{"formula": "monoclinic Hg₄MgSSeTe₃", "sg": "Cm", "xc": "r2SCAN meta-GGA", "mean distance from the Mg site to its 4 nearest neighbours [Å]": 2.622}